Computed values

## SrAl(PO4)2 (P-3m1)
r²SCAN results
log moment slope with log volume: 0.32
hydrostatic bulk modulus: 84.4 GPa

## Zr2CoRu (P4/mmm)
r²SCAN results
log moment slope with log volume: 1.78
hydrostatic bulk modulus: 160 GPa

## MoZnO₂ (R-3m)
r2SCAN+U results
log moment slope with log volume: 0.41
hydrostatic bulk modulus: 103 GPa

## AlFeMn₂ (Pmmm)
r²SCAN results
log moment slope with log volume: 0.96
hydrostatic bulk modulus: 95.4 GPa

## FeMoTa₆ (I4/mmm)
r²SCAN results
log moment slope with log volume: 3.95
hydrostatic bulk modulus: 207 GPa

## SnPd₈Fe₂ (C2/m)
r²SCAN results
log moment slope with log volume: 0.23
hydrostatic bulk modulus: 169 GPa

## Zr₄Sc₅ (I4/mmm)
r²SCAN results
log moment slope with log volume: 8.50
hydrostatic bulk modulus: 63.6 GPa

## Ni9ZnSb2 (P4/mmm)
r²SCAN results
log moment slope with log volume: 3.85
hydrostatic bulk modulus: 187 GPa

## Pd₂EuSb₂ (P4/nmm)
r²SCAN results
log moment slope with log volume: 0.03
hydrostatic bulk modulus: 86.9 GPa

## Nb₂CrSe₆ (P-1)
r2SCAN+rVV10 results
log moment slope with log volume: 0.26
hydrostatic bulk modulus: 30.7 GPa

## ordered Sr₁.₅Ca₁.₅Ru₂O₇ (P1)
r²SCAN results
log moment slope with log volume: 0.07
hydrostatic bulk modulus: 161 GPa

## ordered Sr₁.₅Ca₀.₅Ni (C2/m)
r2SCAN+rVV10 results
log moment slope with log volume: 0.32

## Co4AsP3 (Pm)
r²SCAN results
log moment slope with log volume: 1.74
hydrostatic bulk modulus: 187 GPa

## MnB (I4₁/amd)
r²SCAN results
log moment slope with log volume: 1.17
hydrostatic bulk modulus: 245 GPa

## Gd₂B₅ (P2₁/c)
r²SCAN results
log moment slope with log volume: 0.02
hydrostatic bulk modulus: 126 GPa

## Co₂TaB₃ (Pnma)
r²SCAN results
log moment slope with log volume: 2.87
hydrostatic bulk modulus: 292 GPa

## Fe₇P₆O₂₄ (P-1)
r2SCAN+U results
log moment slope with log volume: 0.04
hydrostatic bulk modulus: 116 GPa

## Ir₂CoMo (Cmcm)
r²SCAN results
log moment slope with log volume: 1.96
hydrostatic bulk modulus: 301 GPa

## ZnMg₂Sr₈ (C2/m)
r²SCAN results
log moment slope with log volume: 1.03
hydrostatic bulk modulus: 15.3 GPa

## CoNi5Al6 (Cmmm)
r²SCAN results
log moment slope with log volume: 1.25
hydrostatic bulk modulus: 174 GPa

## quadruple perovskite Fe₄Cu₃SrO₁₂ (Im-3)
r2SCAN+U results
log moment slope with log volume: 0.15
hydrostatic bulk modulus: 198 GPa

## Sc4FeZn (C2/c)
r²SCAN results
log moment slope with log volume: 0.92
hydrostatic bulk modulus: 61.9 GPa

## SnRh₂LaSb (P4/nmm)
r²SCAN results
log moment slope with log volume: 6.25
hydrostatic bulk modulus: 120 GPa

## Al₃FeHf₂ (R-3m)
r²SCAN results
log moment slope with log volume: 1.21
hydrostatic bulk modulus: 131 GPa